According to r²SCAN+rVV10, K3Ac3ZrS8 in R-3m, rhombohedral has an electric field gradient V_zz at Zr of 1.18 ×10²¹ V/m², an asymmetry parameter η of the Zr EFG tensor of 0.00, an absolute value of the nuclear quadrupole coupling constant of zirconium of 5.03 MHz and a highest-frequency Zr NQR line of 1.51 MHz.
At the r²SCAN level, Bi14MoO24 in P1, triclinic shows a low-frequency dielectric constant of 25.9.
At the r²SCAN level, TiTaNb2 in P4/mmm, tetragonal shows an unscreened Drude plasma energy of 6.15 eV, a lowest bare plasma energy over all polarisations of 5.84 eV, a lowest plasmon frequency of 13.79 eV, a plasmonic figure of merit −ε′/ε″ at 633 nm of 0.33, a solar absorptance at zero transmittance of 33 % and a visible light transmission (VLT) through a 10 nm film of 31 %.
According to HSE06, K2AgMg4Ga4NOF24 in Pm, monoclinic has a computed direct gap E_g^dir of 2.77 eV and a computed fundamental gap including spin–orbit effects of 2.68 eV.
At the r²SCAN level, CaPdAl3 in I4mm, tetragonal shows an interband imaginary permittivity ε″ at 3 eV of 11 and an interband imaginary permittivity ε″ at 5 eV of 4.8.
According to r²SCAN+rVV10, CsRb2TlCl4 in P2/m, monoclinic has a mean Cs Bader volume of 38.1 Å³, a mean Rb Bader volume of 28.8 Å³, a mean Tl Bader volume of 34.7 Å³ and a mean Cl Bader volume of 38.0 Å³.
At the r²SCAN level, Sc2PtAu in Amm2, orthorhombic shows a mean Sc Bader volume of 10.9 Å³, a mean Pt Bader volume of 28.0 Å³ and a mean Au Bader volume of 27.1 Å³.
At the HSE06 level, EuFe2Br8 in C2/m, monoclinic shows a computed direct gap E_g^dir of 1.25 eV.
According to PBEsol, Sr2PtPd3 in R-3m, rhombohedral (biaxial ε_∥ = -1.6%, (10-10) plane) has a volume of 19.2 Å³/atom.
According to r²SCAN, HfSi/Si(111), with Er segregation has an interface energy of 0.37 J/m².
At the r²SCAN level, Rb2K2CdBi2 in R-3m shows a volume of 49.4 Å³/atom.
According to r²SCAN+rVV10, InF3(01-12)/MgNb2O6(100) has a work of separation per unit area of 1.20 J/m², a shortest interfacial contact distance of 1.92 Å and an interface dipole barrier of 0.70 eV.